Task: estimate the r²SCAN+rVV10 result for Ba6GaI5 (space group C2/m).
Answer: 5p orbital population per Ba atom (occupied states) 6.0, centre of gravity of the occupied Ba 5p states with respect to the Fermi energy -14.92 eV, 4s orbital population per Ga atom (occupied states) 1.6, centre of gravity of the occupied Ga 4s states with respect to the Fermi energy -5.16 eV, 4p orbital population per Ga atom (occupied states) 3.9 and centre of gravity of the occupied Ga 4p states with respect to the Fermi energy -0.65 eV

Task: estimate the DFT-r2SCAN result for Zr2RhIn (space group P4/mmm).
Answer: 5p orbital population per In atom (occupied states) 2.3 and centre of gravity of the occupied In 5p states with respect to the Fermi energy -2.67 eV

Q: What does r²SCAN+rVV10 give for Li3ScI6 (space group C2)?
A: The 3d orbital population per Sc atom (occupied states) is 1.6, the 5p orbital population per I atom (occupied states) is 5.5 and the VBM-referenced center of mass of the occupied I 5p partial DOS is -1.51 eV.

Q: What does DFT-r2SCAN give for Sc2FeGa3 (space group P63/mmc)?
A: The 3d orbital population per Sc atom (occupied states) is 1.9, the centre of gravity of the occupied Sc 3d states with respect to the Fermi energy is -1.75 eV, the 3d orbital population per Fe atom (occupied states) is 6.7, the centre of gravity of the occupied Fe 3d states with respect to the Fermi energy is -2.45 eV, the 4s orbital population per Ga atom (occupied states) is 1.1 and the centre of gravity of the occupied Ga 4s states with respect to the Fermi energy is -7.00 eV.

Task: estimate the r²SCAN+U result for CuTcO4Br (space group C2/m).
Answer: 3d orbital population per Cu atom (occupied states) 9.5, VBM-referenced center of mass of the occupied Cu 3d partial DOS -2.36 eV, 4d orbital population per Tc atom (occupied states) 4.2, VBM-referenced center of mass of the occupied Tc 4d partial DOS -5.90 eV, 2p orbital population per O atom (occupied states) 4.7 and VBM-referenced center of mass of the occupied O 2p partial DOS -3.70 eV

Task: estimate the r²SCAN+U result for CuNiCr2O8 (space group C2/m).
Answer: 3d orbital population per Cu atom (occupied states) 9.1, VBM-referenced center of mass of the occupied Cu 3d partial DOS -3.62 eV, 3d orbital population per Ni atom (occupied states) 8.1, VBM-referenced center of mass of the occupied Ni 3d partial DOS -2.78 eV, 3d orbital population per Cr atom (occupied states) 3.9 and VBM-referenced center of mass of the occupied Cr 3d partial DOS -4.29 eV

Task: estimate the DFT-r2SCAN result for Y5IrSe4 (space group I4/mmm).
Answer: 4d orbital population per Y atom (occupied states) 2.1, 5d orbital population per Ir atom (occupied states) 8.2, centre of gravity of the occupied Ir 5d states with respect to the Fermi energy -2.63 eV, 4p orbital population per Se atom (occupied states) 4.6 and centre of gravity of the occupied Se 4p states with respect to the Fermi energy -4.83 eV

Q: What does DFT-r2SCAN give for Ti6Ir5Cu (space group Immm)?
A: The 3d orbital population per Ti atom (occupied states) is 2.8, the centre of gravity of the occupied Ti 3d states with respect to the Fermi energy is -2.80 eV, the 5d orbital population per Ir atom (occupied states) is 8.0, the centre of gravity of the occupied Ir 5d states with respect to the Fermi energy is -3.79 eV, the 3d orbital population per Cu atom (occupied states) is 9.7 and the centre of gravity of the occupied Cu 3d states with respect to the Fermi energy is -3.53 eV.

Task: estimate the r²SCAN+U result for CsLaCuF6 (space group Imma).
Answer: 3d orbital population per Cu atom (occupied states) 9.1, VBM-referenced center of mass of the occupied Cu 3d partial DOS -2.61 eV, 2p orbital population per F atom (occupied states) 5.6 and VBM-referenced center of mass of the occupied F 2p partial DOS -2.62 eV

Task: estimate the DFT-r2SCAN result for Y8RhGa3 (space group P63mc).
Answer: 4p orbital population per Ga atom (occupied states) 2.6 and centre of gravity of the occupied Ga 4p states with respect to the Fermi energy -1.80 eV

Q: What does DFT-r2SCAN give for AgCrSnSe2S2 (space group Imm2)?
A: The 5p orbital population per Sn atom (occupied states) is 2.0, the 4p orbital population per Se atom (occupied states) is 4.6, the VBM-referenced center of mass of the occupied Se 4p partial DOS is -2.82 eV, the 3p orbital population per S atom (occupied states) is 4.7 and the VBM-referenced center of mass of the occupied S 3p partial DOS is -3.13 eV.

Task: estimate the DFT-r2SCAN result for Hf3Pd4 (space group R-3).
Answer: 5d orbital population per Hf atom (occupied states) 2.8, centre of gravity of the occupied Hf 5d states with respect to the Fermi energy -2.83 eV, 4d orbital population per Pd atom (occupied states) 9.2 and centre of gravity of the occupied Pd 4d states with respect to the Fermi energy -3.96 eV

Task: estimate the DFT-r2SCAN result for Y3Hf3Rh9Si2 (space group P-62m).
Answer: 3p orbital population per Si atom (occupied states) 2.7 and centre of gravity of the occupied Si 3p states with respect to the Fermi energy -4.47 eV

Q: What does r²SCAN+rVV10 give for (NH4)2S2O8 (space group P21/c)?
A: The 2p orbital population per O atom (occupied states) is 4.7 and the VBM-referenced center of mass of the occupied O 2p partial DOS is -2.82 eV.

Q: What does DFT-r2SCAN give for triple perovskite LiBa3Os2O9?
A: The 5p orbital population per Ba atom (occupied states) is 5.9, the centre of gravity of the occupied Ba 5p states with respect to the Fermi energy is -11.94 eV, the 5d orbital population per Os atom (occupied states) is 5.2, the centre of gravity of the occupied Os 5d states with respect to the Fermi energy is -5.19 eV, the 2p orbital population per O atom (occupied states) is 5.0 and the centre of gravity of the occupied O 2p states with respect to the Fermi energy is -3.67 eV.

Q: What does r²SCAN+U+rVV10 give for nickel tetrafluoride (NiF4) (space group C2/m)?
A: The 3d orbital population per Ni atom (occupied states) is 8.2, the VBM-referenced center of mass of the occupied Ni 3d partial DOS is -1.63 eV, the 2p orbital population per F atom (occupied states) is 5.3 and the VBM-referenced center of mass of the occupied F 2p partial DOS is -3.02 eV.